DFT results

r²SCAN with spin–orbit coupling predicts that electrons in Sr3SeO6 (P21/c) has a (S²σ/τ)_max at T = 300 K of 12 ×10¹⁰ W/(m K² s), a (S²σ/τ)_max at T = 600 K of 33 ×10¹⁰ W/(m K² s) and a (S²σ/τ)_max at T = 900 K of 49 ×10¹⁰ W/(m K² s).